compound & symmetry & functional & remark & result \\
\hline
Sc$_3$TeI$_7$ & P3m1 & HSE06 hybrid DFT & - & theoretical minimum vertical gap between the valence and conduction bands 2.49 eV \\
Ag$_2$PbTiF$_8$ & P2/m & r2SCAN meta-GGA & - & Ti 3d orbital occupancy per atom 1.7; centre of gravity of the occupied Ti 3d states with respect to the top of the valence band -5.74 eV; F 2p orbital occupancy per atom 5.6; centre of gravity of the occupied F 2p states with respect to the top of the valence band -4.34 eV \\
KNa4Cu3Cl12 & Im-3 & r2SCAN meta-GGA & - & K 3p orbital occupancy per atom 6.0; K 3p-band center vs. E$_F$ (occupied states) -12.70 eV; Cu 3d orbital occupancy per atom 9.3; Cu 3d-band center vs. E$_F$ (occupied states) -2.47 eV; Cl 3p orbital occupancy per atom 5.6; Cl 3p-band center vs. E$_F$ (occupied states) -2.16 eV \\
AuMg$_5$ & P-62m & DFT (PBEsol) & - & bulk modulus B$_0$ 53 GPa \\
Sc$_6$AgAl$_2$ & P4$_2$/mnm & r2SCAN meta-GGA & - & mean Bader effective charge Q$_B$ of Sc 1.07 e; mean Bader effective charge Q$_B$ of Ag -1.74 e; mean Bader effective charge Q$_B$ of Al -2.26 e \\
La$_2$Zn$_4$Ge$_3$Si & P-4m2 & r2SCAN meta-GGA & - & Ge 4s orbital occupancy per atom 1.6; Ge 4s-band center vs. E$_F$ (occupied states) -9.22 eV; Ge 4p orbital occupancy per atom 3.5; Ge 4p-band center vs. E$_F$ (occupied states) -3.45 eV; Si 3p orbital occupancy per atom 3.2; Si 3p-band center vs. E$_F$ (occupied states) -3.52 eV \\
BaLaI$_4$ & C2/c & r²SCAN+rVV10 & - & elastic stiffness constant C$_{11}$ 50.6 GPa; elastic stiffness constant C$_{12}$ 9.9 GPa; elastic stiffness constant C$_{13}$ 12.8 GPa; elastic stiffness constant C$_{22}$ 43.5 GPa; elastic stiffness constant C$_{23}$ 14.6 GPa; elastic stiffness constant C$_{33}$ 54.0 GPa \\
RuPtAl2 & Fm-3m & r2SCAN meta-GGA & metallic, and in good metals electrons carry most of the heat & electronic thermal conductivity at 300 K from the Wiedemann–Franz law (PBEsol) 140 W/mK; Pugh's ratio B/G 1.93; speed of sound (longitudinal) 5.91 km/s; transverse acoustic velocity 3.27 km/s; mean sound speed 3.65 km/s; characteristic Debye temperature Θ 455 K; minimum lattice contribution to the thermal conductivity 1.2 W/mK \\